With r2SCAN+rVV10, we obtain for Fr2NaAt (P4/mmm) a formation energy relative to the convex hull of 52 meV/atom, a density of states at the Fermi energy of 0.32 per eV per atom, a bare Sommerfeld coefficient of 3.00 mJ/(mol K²), a volumetric mass density of 4.57 g/cm^3 and a DFT+SOC formation energy of -0.680 eV atom⁻¹.

Calculations on Ba3Pd2Ag4 (C2/m) with DFT (r2SCAN) yield a formation energy relative to the convex hull of 33 meV/atom, an atomisation energy per atom of 3.24 eV atom⁻¹, a density of states at the Fermi energy of 0.34 per eV per atom, a bare Sommerfeld coefficient of 7.29 mJ/(mol K²) and a volumetric mass density of 6.89 g/cm^3.

Calculations on GdRuO4 (C2/c) with DFT (r2SCAN) yield a phonon entropy at 50 K of 7.2 J/(mol K), a phonon entropy at 100 K of 28.8 J/(mol K), a phonon entropy at 200 K of 76.2 J/(mol K), a phonon entropy at 298 K of 118.2 J/(mol K), a phonon entropy at 600 K of 208.2 J/(mol K) and a phonon entropy at 1000 K of 281.4 J/(mol K).

Calculations on Zn2AuSbO6 (P2/m) with PET-MAD, harmonic, at constant volume, on a structure that the potential relaxed and DFT didn't yield a lattice specific heat C_v at 298 K (harmonic phonons, ML potential) of 191 J/(mol K).

Calculations on La2Co (Pnma) with DFT (r2SCAN) yield a formation energy relative to the convex hull of 30 meV/atom, an atomisation energy per atom of 4.23 eV atom⁻¹, a density of states at the Fermi energy of 0.84 per eV per atom, a bare Sommerfeld coefficient of 5.94 mJ/(mol K²) and a volumetric mass density of 7.03 g/cm^3.

With DFT (r2SCAN), we obtain for Cr2Ni5Rh2 (P-1) a formation energy relative to the convex hull of 87 meV/atom, an atomisation energy per atom of 4.55 eV atom⁻¹, a density of states at the Fermi energy of 1.22 per eV per atom, a bare Sommerfeld coefficient of 25.92 mJ/(mol K²) and a volumetric mass density of 9.40 g/cm^3.

With PBEsol+DMFT, we obtain for TaNbFe4Pt2 (P4/mmm) (2 + 2 superlattice) a coefficient of the T-linear term in the electronic heat capacity of 60.152 mJ/(mol K²).

Calculations on Sr3Au4 (Immm) with DFT (r2SCAN) yield a formation energy relative to the convex hull of 0.0 meV/atom, an atomisation energy per atom of 3.54 eV atom⁻¹, a density of states at the Fermi energy of 0.43 per eV per atom, a bare Sommerfeld coefficient of 7.14 mJ/(mol K²), a volumetric mass density of 8.88 g/cm^3 and a DFT+SOC formation energy of -0.802 eV atom⁻¹.

Calculations on Ba2ZnWO6 (Fm-3m) with r2SCAN, harmonic yield a first phonon band gap edge ratio from r2SCAN (upper/lower, 1 when there is no gap) of 1.03, a phonon zero-point energy computed with the r2SCAN functional of 55.6 meV/atom and a r2SCAN vibrational entropy at 298 K of 243 J/(mol K).

Calculations on Ti4N3SO (Cm) with PBEsol+DMFT yield a coefficient of the T-linear term in the electronic heat capacity of 11.241 mJ/(mol K²).

Calculations on SrRu4Sn6 (I-42m) with DFT (r2SCAN) yield a formation energy relative to the convex hull of 0.0 meV/atom, an atomisation energy per atom of 4.50 eV atom⁻¹, a density of states at the Fermi energy of 0.54 per eV per atom, a bare Sommerfeld coefficient of 14.1 mJ/(mol K²), a volumetric mass density of 8.43 g/cm^3 and a DFT+SOC formation energy of -0.265 eV atom⁻¹.

With r2SCAN+rVV10, we obtain for LaY2In3Te6 (C2/m) a phonon entropy at 50 K of 126 J/(mol K), a phonon entropy at 100 K of 282 J/(mol K), a phonon entropy at 200 K of 474 J/(mol K), a phonon entropy at 298 K of 590 J/(mol K), a phonon entropy at 600 K of 798 J/(mol K) and a phonon entropy at 1000 K of 950 J/(mol K).